Simulation summary

Calculations on Mg-doped AlN (10^19 cm⁻³) grown at 1400 °C with an anion share of 1 with our DFT code (r2SCAN) yield a Fermi level at 300 K of 0.159 eV, an acceptor level of 0.309 eV and a supersaturation of -0.222 eV.

With VASP (PBEsol), we obtain for lithium-doped ZnO with a dopant concentration of 10^15.5 cm⁻³, annealed at 950 °C after growth at 950 °C, an anion share of 1 and a hydrogen partial pressure of 10^0 bar (remark: hydrogen from H2 or its compound with the anion, whichever gives it the lower chemical potential) a Fermi level at 300 K of 0.268 eV, a log10 of the solubility per cm³ of 21.05 and a supersaturation of -1.83 eV.